{"compound": "CsPF4", "space_group": "C2", "method": "PET-MAD-S 1.6 (machine-learned potential)", "cell volume [Å³]": 248.1, "number of formula units Z": 2}
{"compound": "CdGeAs2", "space_group": "P-4m2", "method": "PET-OMAD-S (machine-learned potential)", "cell volume [Å³]": 100.7, "number of formula units Z": 1, "volume per atom [Å³]": 25.18}
{"compound": "hcp Ir", "space_group": "P63/mmc", "method": "PBEsol", "cell volume (2 atoms) [Å³]": 28.30}
{"compound": "Hg3Se2Br2", "space_group": "C2/m", "method": "r²SCAN+rVV10", "cell volume [Å³]": 1617, "number of formula units Z": 8}
{"compound": "Y3ScO6", "space_group": "R-3", "method": "PBE0", "cell volume (hexagonal axes) [Å³]": 841.8, "number of formula units Z": 6}
{"compound": "Nb4Ti", "space_group": "R-3m", "method": "PBEsol", "cell volume (hexagonal axes) [Å³]": 259.6, "number of atoms in the cell": 15, "volume per atom [Å³]": 17.30}
{"compound": "Si2Se3", "space_group": "P6122", "method": "r²SCAN+rVV10", "cell volume (30 atoms) [Å³]": 820.2}
{"compound": "Th2N2Te", "space_group": "P-3m1", "method": "r²SCAN+rVV10", "cell volume (Z = 1) [Å³]": 108.9, "volume per atom [Å³]": 21.79}
{"compound": "MgNa2SiO4", "space_group": "Pc", "method": "MACE-MPA-0 (machine-learned potential)", "cell volume (16 atoms) [Å³]": 211.0}
{"compound": "BiAgK2Cl6", "space_group": "Fm-3m", "method": "r²SCAN+rVV10", "cell volume [Å³]": 1200, "number of atoms in the cell": 40}
{"compound": "AlPt3Fe2", "space_group": "Cmmm", "method": "r²SCAN", "cell volume [Å³]": 168.7, "number of formula units Z": 2, "volume per atom [Å³]": 14.06}
{"compound": "Si2C", "space_group": "I-4m2", "method": "r²SCAN", "cell volume (12 atoms) [Å³]": 156.5}
{"compound": "Bi2Ag2Ba2Se3S3", "space_group": "Pm", "method": "MACE-MPA-0 (machine-learned potential)", "cell volume [Å³]": 344.4, "number of atoms in the cell": 12}
{"compound": "PoSe2", "space_group": "C2/m", "method": "rVV10", "remark": "doubtful: it relaxed to a cell whose proportions differ from the given one's by over 8%", "cell volume [Å³]": 178.9, "number of formula units Z": 2}
{"compound": "W2VSi6", "space_group": "Fmmm", "method": "LAK", "cell volume (36 atoms) [Å³]": 479.6}
{"compound": "CaSr5As4P2", "space_group": "Amm2", "method": "r²SCAN", "cell volume [Å³]": 705.0, "number of atoms in the cell": 24}
{"compound": "Yb4Ge3Si", "space_group": "Pmm2", "method": "r²SCAN", "cell volume [Å³]": 181.4, "number of atoms in the cell": 8, "volume per atom [Å³]": 22.67}
{"compound": "Te", "space_group": "C2/m", "method": "LDA", "cell volume (6 atoms) [Å³]": 188.2, "volume per atom [Å³]": 31.37}
{"compound": "Sc3AlN4", "space_group": "Pm-3m", "method": "PBE", "cell volume [Å³]": 87.31, "number of formula units Z": 1}
{"compound": "MnS", "space_group": "P63/mmc", "method": "PET-OMat-S (machine-learned potential)", "remark": "not the ground state; doubtful: it relaxed to a cell whose proportions differ from the given one's by over 8%", "cell volume (4 atoms) [Å³]": 60.38, "volume per atom [Å³]": 15.10}
{"compound": "AlCuSe2", "space_group": "Pmm2", "method": "PET-OMAD-S (machine-learned potential)", "cell volume [Å³]": 85.09, "number of atoms in the cell": 4}
{"compound": "L12 FeNi3", "space_group": "Pm-3m", "method": "PW91", "cell volume [Å³]": 44.45, "number of atoms in the cell": 4}
{"compound": "SnSi7", "space_group": "Cmm2", "method": "GFN1-xTB (tight binding)", "cell volume (16 atoms) [Å³]": 388.3, "volume per atom [Å³]": 24.27}
{"compound": "Cu2Mg2Sr", "space_group": "C2/m", "method": "r²SCAN", "cell volume [Å³]": 229.9, "number of formula units Z": 2, "volume per atom [Å³]": 22.99}